First-principles data

formula	space group	functional	result
Cu3Se2O6I2	C2/m	r2SCAN+rVV10	unit cell volume (Z = 2) 482.3 Å³
antifluorite Na2Se	Fm-3m	DFT-PBEsol	cell volume 309.2 Å³; number of formula units Z 4
Cd2SbI	I-42d	r2SCAN+rVV10	unit cell volume (Z = 4) 593.6 Å³
Hg3Mg2S4Se	I-4m2	AM05	volume of the conventional unit cell 509.3 Å³; number of formula units Z 2
InPd2Sb	Pmn21	PET-OMAD-S (machine-learned potential)	volume of the conventional unit cell (Z = 2) 151.6 Å³
Ga2O3 (gallium oxide)	Cc	DFT-r2SCAN	unit cell volume 277.0 Å³; number of formula units Z 4
HB3O5	Pca21	DFT-r2SCAN	unit cell volume (Z = 4) 259.6 Å³
Th2Na3CsF12	R3	DFT-r2SCAN	unit cell volume (hexagonal axes, 54 atoms) 884.5 Å³
Au2RbP	P-3m1	r2SCAN+rVV10	unit cell volume (8 atoms) 236.2 Å³
InCs2I5	P4/mmm	r2SCAN+SOC	unit cell volume (Z = 1) 415.9 Å³
Ca2S5O	C2	Hartree-Fock	conventional cell volume 391.6 Å³; number of formula units Z 2
Mn2Hf	P63/mmc	DFT-r2SCAN	cell volume 190.1 Å³; number of formula units Z 4; volume per atom 15.84 Å³
TaCl4 (tantalum tetrachloride)	C2/m	r2SCAN+D3	unit cell volume (Z = 4) 490.2 Å³
SrPbBa2O4	P4/mmm	TM	unit-cell volume (Z = 1) 154.2 Å³
Rh2AlSc	Immm	SevenNet-l3i5 (machine-learned potential)	unit cell volume 121.3 Å³; number of atoms in the cell 8
Ba7CaO8	P-6m2	PET-OMat-S+D3(BJ) (machine-learned potential)	cell volume 320.7 Å³; number of atoms in the cell 16
C6H10ClNO	C2/c	r2SCAN+rVV10	volume of the unit cell (152 atoms) 1376 Å³; volume per atom 9.050 Å³
InYSi2O7	C2	DFT-r2SCAN	unit cell volume 274.6 Å³; number of atoms in the cell 22
CrRbSe2O8	P-3	PET-OMat-S (machine-learned potential)	unit cell volume (12 atoms) 197.1 Å³
SnPdF6	R-3m	DFT-PBEsol	cell volume (hexagonal axes, Z = 3) 309.0 Å³; volume per atom 12.87 Å³
NbO4SeF	P21/c	r2SCAN+rVV10	unit cell volume (Z = 4) 390.9 Å³
Sr2Pt3ZnAs4	P-4m2	DFT-r2SCAN	unit cell volume 201.2 Å³; number of atoms in the cell 10; volume per atom 20.12 Å³
Zr2CaSrO6	Imm2	SevenNet-l3i5+D3(BJ) (machine-learned potential)	volume of the conventional unit cell (20 atoms) 274.1 Å³
Mo3Ta	Fm-3m	DFT-PBEsol	volume of the conventional unit cell (16 atoms) 252.8 Å³; volume per atom 15.80 Å³
MoWN2	Pmm2	DFT-PBE	unit-cell volume 41.20 Å³; number of formula units Z 1
AlSc4YN6	P3m1	DFT-r2SCAN	unit cell volume (Z = 1) 136.6 Å³
Sn3SiO8	P2	rigid-ion Morse (force field)	unit-cell volume (12 atoms) 131.2 Å³; volume per atom 10.94 Å³
W3Ta5	Im-3m	DFT-PBE	cell volume (16 atoms) 277.6 Å³
Hf2IrRhCo2Ga2	P-4m2	BEEF-vdW	unit cell volume 120.3 Å³; number of atoms in the cell 8
cinnabar mercury telluride	-	PET-MAD-S 1.6 (machine-learned potential)	conventional cell volume (Z = 3) 199.8 Å³; volume per atom 33.30 Å³
Mo3Rh2Co	P-6m2	DFT-r2SCAN	cell volume 84.57 Å³; number of formula units Z 1
Bi4W18Ti4Na	P4/mmm	DFT-r2SCAN	unit-cell volume (27 atoms) 510.8 Å³